PET-MAD-S 1.6 (machine-learned potential) gives InGa4As4P [#44] a volume of 23.3 A^3/atom.
DFT-PBEsol gives Sr2CaAl [#99] a frequency of the lowest Γ-point optical mode (negative values denote imaginary frequencies) of 58.43 cm^-1, an e-ph resistivity at room temperature (I ∥ ab) of 48.17 micro-ohm cm, a phonon-limited resistivity along the c axis at room temperature of 44.21 micro-ohm cm, an electron-phonon coupling constant λ of 0.388 and an electron MFP at room temperature of 4.635 nm.